Formula & Space group & Theory & Volume per atom [Å3/atom] \\
\hline
Cr$_2$ZnGe & F$\bar{4}$3m, no. 216 & r2SCAN & 14 \\
BaCaGa2Si2 & P63/mmc & r2SCAN & 24 \\
BeAu$_2$Br$_4$ & I$\bar{4}$2m, no. 121 & r2SCAN & 29 \\
Y$_3$HfN$_4$ & Cmmm, no. 65 & r2SCAN & 14 \\